Calculated properties

formula	symmetry	system	functional	result
GaFeCo2	Fm-3m	-	DFT-PBEsol	EPC constant λ for minority-spin electrons 0.039; λtr (minority spin) 0.039
Zn4PbGeO8	C2/m	-	DFT-r2SCAN	median photon energy of the optical transitions 8.202 eV
Ta2TeSe8	I422	-	r2SCAN+rVV10	partial DOS of Ta 5d states at EF per eV and Ta atom 0.22; partial DOS of Te 5s states at EF per eV and Te atom 0.001; partial DOS of Te 5p states at EF per eV and Te atom 0.051; partial DOS of Se 4p states at EF per eV and Se atom 0.052
AlFeTeO6	P-31c	(0001) facet	r2SCAN+U	surface energy σ 1.15 J/m2
Ta2CaLi2O7	I4/mmm	-	DFT-r2SCAN	electron occupation of the 5d subshell per tantalum atom 2.4; DOS-weighted average of E − E_VBM over occupied Ta 5d states -4.01 eV; electron occupation of the 2p subshell per oxygen atom 5.0; DOS-weighted average of E − E_VBM over occupied O 2p states -2.42 eV
Ba2Pd5Ge4	Cmce	-	DFT-r2SCAN	C44 48.3 GPa; C55 31.6 GPa; C66 22.9 GPa
Zn2La4S	C2/m	-	DFT-r2SCAN	average Bader volume of La 29.4 Å^3; average Bader volume of Zn 31.4 Å^3; average Bader volume of S 26.9 Å^3
Sc2Ta3C4	C2/m	-	DFT-r2SCAN	D(EF) 0.31 per eV per atom